Computed values

LaRhPtGa2 [P4/nmm, no. 129]
functional: DFT-r2SCAN
absorption of a small sphere in water (400 to 700 nm): 20 μm²/μm³
absorption of a small sphere in water (700 to 1350 nm): 6.4 μm²/μm³

Ca5Ge2P [I4/mcm]
functional: DFT-r2SCAN
electrons outside the atoms per formula unit: 0.38

Co2PtSe4 [Fd-3m, no. 227]
functional: DFT-r2SCAN
interband ε2 (0.5 eV): 48
interband ε2 (0.75 eV): 26
interband ε2 (1 eV): 11
interband ε2 (1.25 eV): 19
interband ε2 (1.5 eV): 18
interband ε2 (2 eV): 19

RbPuGe2Cl8 [P-1, no. 2]
functional: r²SCAN+U
energy above hull: 67 meV/atom
density: 3.23 g/cm³

BaCaPd3PtTl2In2 [Pm, no. 6]
functional: DFT-PBEsol
formation energy: -0.52 eV/atom

Ba2SrMoO6 [P21/c, no. 14]
functional: DFT-r2SCAN
quadrupole coupling size (Sr): 13.8 MHz
highest NQR line (Sr): 2.21 MHz
field gradient Vzz (Mo): 0.90 ×10²¹ V/m²
field gradient's asymmetry (Mo): 0.81
quadrupole coupling size (Mo): 0.479 MHz
highest NQR line (Mo): 0.131 MHz

SrNbSbO6 [P-31c, no. 163]
functional: DFT-r2SCAN
electrons per atom (filled shells, O 2p): 5.0
band centre from the valence band top (filled shells, O 2p): -1.68 eV

Pb3Hg5S7Se [P3m1, no. 156]
functional: DFT (LDA)
volume: 27.7 Å³/atom

Ba3Zr2S7 [I4/mmm], (100) surface, ending in Ba3Zr2S7 over Ba3Zr2S7, from the bulk band edges
functional: DFT-HSE06
surface electron affinity: 4.02 eV

Zr6O11 [Pmm2, no. 25]
functional: r²SCAN with spin–orbit coupling
remark: The undoped crystal's own electrons and holes change the coefficient by 10 μV/K or more up to 10¹⁸ per cm³ at 600 K and up to 10¹⁹ at 900 K, and the second set's often at heavier doping and lower temperature too. Those values hang on the gap, and on giving electrons and holes the same relaxation time. r2SCAN usually makes a gap too narrow. HSE06 gives these bands a gap of 1.15 eV
undoped conductivity over relaxation time (600 K): 0.010 ×10¹⁸ per Ω m s
undoped conductivity over relaxation time (900 K): 0.13 ×10¹⁸ per Ω m s

ScInS2 [R-3m, no. 166], cadmium incorporated on the indium sublattice (Cd_In), 1-in-7 replacement
functional: DFT (LDA)
remark: doubtful
net spin moment of the cell: 0.000 μB
largest spin moment on one atom: 0.000 μB

YPd2In3 [P6/mmm, no. 191]
functional: DFT-PBEsol
bulk modulus: 102 GPa

C6H9CdCl2N3S [P-1, no. 2]
functional: r²SCAN+rVV10
energy above hull: 221 meV/atom
cohesive energy: 4.29 eV/atom
density: 2.17 g/cm³

ZnCu2Ag [P4/mmm, no. 123]
functional: DFT-PBEsol
elastic Debye temperature: 302.1 K

CaF2(110) [Fm-3m]/Ba2TiO4(10-1) [P21/c]
functional: r²SCAN+rVV10
work of separation: 0.99 J/m²
shortest distance across: 2.23 Å
interface dipole: -0.29 eV

TiRh3Ga2 [P-3m1, no. 164]
functional: DFT-r2SCAN
shear modulus: 38 GPa
Young's modulus: 107 GPa

AgSb3O6 [P2/m]
functional: AM05
remark: doubtful
electron effective mass: 0.74 m_e

La3Sn7 on CdS(10-10)
functional: r²SCAN with HSE06 band edges
remark: this method failed its lab check
electron barrier: -0.13 eV
hole barrier: 2.29 eV

Mo2IrRh [P4/mmm, no. 123], under biaxial strain of +0.8% in the (001) plane
functional: DFT-HSE06
lowest optical phonon at the zone centre (negative if imaginary): 120.5 cm⁻¹

Hg2CdTe2Se [Cmc21]
functional: r²SCAN+rVV10
mean Bader charge (Hg): 0.24 e
mean Bader charge (Cd): 0.71 e
mean Bader charge (Te): -0.28 e
mean Bader charge (Se): -0.63 e

Ir2CoAl3 [P4/mmm, no. 123]
functional: PET-OMat-S (machine-learned potential)
formation energy: -0.84 eV/atom

Tl2CdF4 [I4/mmm, no. 139]
functional: DFT-r2SCAN
formation energy: -2.12 eV/atom

Y3Sc2 [R-3m, no. 166]
functional: DFT-r2SCAN
volume: 30.2 Å³/atom

RaYb2F8 [C2/m, no. 12]
functional: DFT-r2SCAN
magnetic moment: 0.18 μB/atom